DFT results

[GGA-PBEsol] cubic TiNiAgAl [F-43m]: unit cell volume = 225.5 Å³, number of formula units Z = 4, volume per atom = 14.09 Å³
[r2SCAN+U] hexagonal Ba3Mn2TiO9 [P6_3/mmc]: unit cell volume (30 atoms) = 380.7 Å³, volume per atom = 12.69 Å³
[GGA-PBEsol] GdNiSn4Ge2 [R-3m]: unit cell volume (hexagonal axes) = 552.1 Å³, number of atoms in the cell = 24, volume per atom = 23.00 Å³
[DFT-LDA] trigonal Mo2CrS2Se4 [P3m1] (remark: not the ground state; doubtful): unit cell volume (9 atoms) = 168.4 Å³
[DFT-LDA] BaMg2O3 [Immm]: unit cell volume (12 atoms) = 151.9 Å³
[CHGNet 0.3.0 (machine-learned potential)] tetragonal Ba2YFe3O8 [P4/mmm]: unit cell volume (Z = 1) = 190.6 Å³
[HSE] rhombohedral Hf3TaN3 [R3m]: unit cell volume (hexagonal axes, 21 atoms) = 270.7 Å³
[PET-MAD-S 1.6 (machine-learned potential)] orthorhombic zinc (Zn) [Fmmm] (remark: doubtful: it relaxed to a cell whose proportions differ from the given one's by over 8%): unit cell volume = 60.78 Å³, number of atoms in the cell = 4
[PW91] magnesia (MgO): unit cell volume = 76.54 Å³, number of formula units Z = 4, volume per atom = 9.568 Å³
[GGA-PBEsol] monoclinic Ga2PAs [Cm]: unit cell volume = 511.8 Å³, number of formula units Z = 6, volume per atom = 21.33 Å³
[SevenNet-0 (machine-learned potential)] TiAgCuAl [P4mm] (remark: doubtful: it relaxed to a cell whose proportions differ from the given one's by over 8%): unit cell volume = 59.48 Å³, number of atoms in the cell = 4
[r²SCAN] trigonal Cu2TiTeS2 [P-3m1]: unit cell volume (12 atoms) = 232.2 Å³